La2O2Se (P-3m1), interstitial O, in the growth that favours it most by r2SCAN with HSE06 band edges (remark: further charges may be stable) -> formation energy with Fermi level at valence band top (charge 0) 1.71 eV, formation energy with Fermi level at valence band top (charge -2) 3.17 eV
CuHgSeBr (Pmma), Se on Br's site, site 2e at 0.25 0 0.49, in equilibrium with the phases into which the crystal would decompose by r2SCAN+rVV10 with HSE06 band edges (remark: further charges may be stable) -> formation energy with Fermi level at valence band top (charge 0) 1.09 eV, formation energy with Fermi level at valence band top (charge -1) 1.58 eV
orthorhombic SrO<sub>2</sub> (strontium peroxide) (No. 62), vacant Sr site, equilibrated with the crystal's decomposition phases by r2SCAN with HSE06 band edges (remark: further charges may be stable) -> formation energy with Fermi level at valence band top (charge -2) 4.33 eV
orthorhombic Ge<sub>2</sub>S<sub>3</sub> (No. 62), F atom occupying a S lattice site, 4c site (0.03, 0.25, 0.4), most favorable growth conditions for this defect by r2SCAN+rVV10 with HSE06 band edges (remark: further charges may be stable) -> formation energy with Fermi level at valence band top (charge +1) -0.21 eV, formation energy with Fermi level at valence band top (charge -1) 1.79 eV
AlVO4 (P-1), Si on Al's site, site 2i at 0.46 0.38 0.71, in the growth that favours it most by r2SCAN with HSE06 band edges (remark: further charges may be stable) -> formation energy with Fermi level at valence band top (charge +1) -1.92 eV, formation energy with Fermi level at valence band top (charge 0) 1.66 eV
Cu2CdGeTe2S2 (C2), Te vacancy, in the growth that favours it most by r2SCAN with HSE06 band edges (remark: further charges may be stable) -> formation energy with Fermi level at valence band top (charge 0) 1.47 eV
monoclinic Ag<sub>2</sub>CdSiTe<sub>2</sub>Se<sub>2</sub> (No. 5), vacant Ag site, growth conditions giving the lowest defect formation energy by r2SCAN+rVV10 with HSE06 band edges -> formation energy with Fermi level at valence band top (charge 0) 0.57 eV, formation energy with Fermi level at valence band top (charge -1) 0.64 eV
trigonal SrMg<sub>2</sub>N<sub>2</sub> (No. 164), antisite Mg on the Sr sublattice, growth conditions giving the lowest defect formation energy by r2SCAN with HSE06 band edges -> formation energy with Fermi level at valence band top (charge +2) 2.20 eV, formation energy with Fermi level at valence band top (charge 0) 1.31 eV, formation energy with Fermi level at valence band top (charge -1) 4.68 eV
monoclinic Ba<sub>8</sub>In<sub>8</sub>O<sub>19</sub> (No. 8), vacant In site, Wyckoff site 2a, (x, y, z) = (0.75, 0, 0.33), atomic chemical potentials minimizing the defect formation energy by r2SCAN with HSE06 band edges (remark: further charges may be stable) -> formation energy with Fermi level at valence band top (charge +1) 3.64 eV, formation energy with Fermi level at valence band top (charge 0) 4.32 eV, formation energy with Fermi level at valence band top (charge -1) 5.26 eV, formation energy with Fermi level at valence band top (charge -2) 6.94 eV, formation energy with Fermi level at valence band top (charge -3) 8.99 eV
3R-molybdenum diselenide, As atom occupying a Se lattice site, Wyckoff site 3a, (x, y, z) = (0, 0, 0.42), atomic chemical potentials minimizing the defect formation energy by r2SCAN+rVV10 with HSE06 band edges -> formation energy with Fermi level at valence band top (charge 0) 0.93 eV, formation energy with Fermi level at valence band top (charge -1) 1.01 eV
tetragonal AgCd<sub>2</sub>AlO<sub>4</sub> (No. 121), vacant Ag site, equilibrated with the crystal's decomposition phases by r2SCAN with HSE06 band edges (remark: further charges may be stable) -> formation energy with Fermi level at valence band top (charge 0) 1.01 eV, formation energy with Fermi level at valence band top (charge -1) 1.95 eV
tetragonal ThNI (thorium nitride iodide) (No. 129), C atom occupying a N lattice site, growth conditions giving the lowest defect formation energy by r2SCAN+rVV10 with HSE06 band edges (remark: further charges may be stable) -> formation energy with Fermi level at valence band top (charge +3) -2.87 eV, formation energy with Fermi level at valence band top (charge +2) -1.27 eV, formation energy with Fermi level at valence band top (charge +1) 0.82 eV, formation energy with Fermi level at valence band top (charge 0) 1.56 eV, formation energy with Fermi level at valence band top (charge -1) 2.84 eV
monoclinic CaIn<sub>2</sub>F<sub>8</sub> (No. 12), O atom occupying a F lattice site, Wyckoff 8j, (x, y, z) = (0.14, 0.19, 0.32), defect E<sub>f</sub> minimized over growth conditions by r2SCAN with HSE06 band edges (remark: further charges may be stable) -> formation energy with Fermi level at valence band top (charge +3) -2.41 eV, formation energy with Fermi level at valence band top (charge +2) -1.35 eV, formation energy with Fermi level at valence band top (charge 0) 1.99 eV, formation energy with Fermi level at valence band top (charge -1) 5.96 eV
tetragonal BaZnAsF (No. 129), antisite F on the As sublattice, growth conditions giving the lowest defect formation energy by r2SCAN with HSE06 band edges (remark: further charges may be stable) -> formation energy with Fermi level at valence band top (charge +2) 1.22 eV, formation energy with Fermi level at valence band top (charge +1) 1.86 eV, formation energy with Fermi level at valence band top (charge 0) 2.21 eV
hexagonal GaTe (P63/mmc), Ga vacancy, in the growth that favours it most by r2SCAN+rVV10 with HSE06 band edges (remark: further charges may be stable) -> formation energy with Fermi level at valence band top (charge +1) 2.23 eV, formation energy with Fermi level at valence band top (charge 0) 1.58 eV, formation energy with Fermi level at valence band top (charge -1) 1.62 eV, formation energy with Fermi level at valence band top (charge -2) 2.54 eV, formation energy with Fermi level at valence band top (charge -3) 3.62 eV
monoclinic SrSiN<sub>2</sub> (No. 14), Sr interstitial, growth conditions giving the lowest defect formation energy by r2SCAN with HSE06 band edges (remark: further charges may be stable) -> formation energy with Fermi level at valence band top (charge +2) 0.77 eV, formation energy with Fermi level at valence band top (charge +1) 3.84 eV, formation energy with Fermi level at valence band top (charge 0) 7.49 eV
zinc-blende BeSe (F-43m), V on Be's site, in the growth that favours it most by r2SCAN with HSE06 band edges -> formation energy with Fermi level at valence band top (charge +2) 0.60 eV, formation energy with Fermi level at valence band top (charge +1) 0.18 eV, formation energy with Fermi level at valence band top (charge 0) 1.87 eV, formation energy with Fermi level at valence band top (charge -1) 5.29 eV, formation energy with Fermi level at valence band top (charge -2) 9.62 eV
orthorhombic Ca<sub>2</sub>Al<sub>2</sub>O<sub>5</sub> (dicalcium aluminate) (No. 46), Cr atom occupying an Al lattice site, Wyckoff site 4a, (x, y, z) = (0, 0, 0.49), atomic chemical potentials minimizing the defect formation energy by r2SCAN with HSE06 band edges (remark: further charges may be stable) -> formation energy with Fermi level at valence band top (charge +2) -1.70 eV, formation energy with Fermi level at valence band top (charge +1) -1.40 eV, formation energy with Fermi level at valence band top (charge -1) 4.58 eV
MgMoTeO6 (P21212), Mo on Te's site, in the growth that favours it most by r2SCAN+rVV10 with HSE06 band edges (remark: further charges may be stable) -> formation energy with Fermi level at valence band top (charge +2) -2.00 eV, formation energy with Fermi level at valence band top (charge 0) 2.38 eV, formation energy with Fermi level at valence band top (charge -1) 5.69 eV, formation energy with Fermi level at valence band top (charge -3) 14.34 eV
Sr2CoTaO6 (No. 225), F(O), in the growth that favours it most by r2SCAN with HSE06 band edges -> formation energy with Fermi level at valence band top (charge +1) -1.43 eV, formation energy with Fermi level at valence band top (charge 0) 1.42 eV
orthorhombic BiTaO<sub>4</sub> (bismuth tantalate) (No. 52), Sm atom occupying a Bi lattice site, growth conditions giving the lowest defect formation energy by r2SCAN with HSE06 band edges -> formation energy with Fermi level at valence band top (charge 0) 0.85 eV
monoclinic ordered AgInSe<sub>0.5</sub>S<sub>1.5</sub> (No. 5), vacant S site, Wyckoff position 2b at (0, 0.25, 0.5), most favourable chemical potential limit for the defect by r2SCAN+rVV10 with HSE06 band edges (remark: further charges may be stable) -> formation energy with Fermi level at valence band top (charge +2) 0.98 eV, formation energy with Fermi level at valence band top (charge 0) 1.37 eV, formation energy with Fermi level at valence band top (charge -1) 2.88 eV, formation energy with Fermi level at valence band top (charge -2) 4.67 eV
orthorhombic Sc<sub>2</sub>Te<sub>3</sub> (scandium(III) telluride) (No. 70), Sc interstitial, growth conditions giving the lowest defect formation energy by r2SCAN+rVV10 with HSE06 band edges (remark: further charges may be stable) -> formation energy with Fermi level at valence band top (charge +3) -0.89 eV, formation energy with Fermi level at valence band top (charge +2) -0.38 eV, formation energy with Fermi level at valence band top (charge +1) 0.18 eV, formation energy with Fermi level at valence band top (charge 0) 0.77 eV
orthorhombic Rb<sub>2</sub>ZnH<sub>4</sub> (No. 62), Zn interstitial, equilibrated with the crystal's decomposition phases by r2SCAN with HSE06 band edges -> formation energy with Fermi level at valence band top (charge +2) -2.02 eV, formation energy with Fermi level at valence band top (charge +1) 0.34 eV, formation energy with Fermi level at valence band top (charge 0) 2.72 eV, formation energy with Fermi level at valence band top (charge -1) 7.38 eV, formation energy with Fermi level at valence band top (charge -2) 13.13 eV